Computed values

According to PBEsol+DMFT at 600 K with a fixed double counting, paramagnetic, cubic Co₃Se₄ (double counting: fixed, kelvin: 600) has a DFT+DMFT mass enhancement factor of 2.2, a DMFT electronic specific heat coefficient per formula unit of 25.3 mJ/(mol K²), a largest PM-state long-lived site magnetic moment along one axis calculated with DMFT of 1.2 μ_B and a largest unscreened (instantaneous) local moment along one axis within DMFT of 1.77 μ_B.